First-principles data

Within PBE0, CsSnBi [Imm2, no. 44] is found to have a net moment per formula unit of 0.00 μB.
RbSr2PuO5 [Immm, no. 71] was studied in r2SCAN, where its magnetic moment equals 0.00 μB/formula unit.